MACE-MPA-0 (machine-learned potential) run on Mg2Zn2S3Se [No. 156] finished: cell volume = 181.6 Å³, number of formula units Z = 1
DFT-PBEsol run on BeMg3S4 [I-42m] finished: cell volume = 322.7 Å³, number of atoms in the cell = 16
DFT-PBE run on sodium iron arsenide (NaFeAs) [No. 129] (remark: doubtful) finished: cell volume = 106.7 Å³, number of atoms in the cell = 6, volume per atom = 17.78 Å³
OFR2 run on ScPt5P [No. 123] finished: cell volume = 107.9 Å³, number of formula units Z = 1, volume per atom = 15.41 Å³